Within PBEsol, HgCaBaP2 (Cmc21) is found to have a volume of the conventional unit cell (20 atoms) of 510.1 Å³.
Within r²SCAN, In2Pt8P (P4/mmm) is found to have a volume of the conventional unit cell of 175.0 Å³ and a number of atoms in the cell of 11.